{"compound": "Sr3Ni2O6", "space_group": "C2/m", "method": "r2SCAN+U", "remark": "the magnetic order is undecided", "net moment [μB/formula unit]": 2.00}
{"compound": "Ho2CoPa4O14", "space_group": "P42/mnm", "method": "r2SCAN+U", "remark": "4f moments left out; the magnetic order is undecided", "magnetic moment per formula unit [μB]": 3.00}
{"compound": "Cs2Rb3Sr2Ta2O8F3", "space_group": "P-1", "method": "DFT-r2SCAN", "magnetic moment [μB per formula unit]": 0.00}
{"compound": "CuCrO2", "space_group": "R-3m", "method": "r2SCAN+rVV10", "net magnetic moment [μB per formula unit]": 0.00}
{"compound": "CePtCuGe2", "space_group": "P4/nmm", "method": "r2SCAN+rVV10", "remark": "the magnetic order is undecided", "net moment [μB/formula unit]": 0.00}
{"compound": "yttrium sesquicarbide", "space_group": "C2/m", "method": "DFT-r2SCAN", "net magnetic moment [μB per formula unit]": 0.00}
{"compound": "UTl3", "space_group": "Pm-3m", "method": "r2SCAN+SOC", "net moment per formula unit [μB]": 0.00}
{"compound": "AgAuF8", "space_group": "P-1", "method": "DFT-PBE", "total magnetic moment [μB per formula unit]": 0.00}
{"compound": "TlAgTe", "space_group": "P4/nmm", "method": "DFT-r2SCAN", "net magnetic moment [μB per formula unit]": 0.00}
{"compound": "Ti4CN3", "space_group": "R-3m", "method": "DFT-PBEsol", "magnetic moment per formula unit [μB]": 0.00}
{"compound": "Ba2La3Ac3In8", "space_group": "Pm-3m", "method": "r2SCAN+rVV10", "net moment per formula unit [μB]": 0.00}
{"compound": "Zr2Ni2ZnGe", "space_group": "Amm2", "method": "DFT-PBE", "remark": "another spin order may be lower", "magnetic moment per formula unit [μB]": 0.86}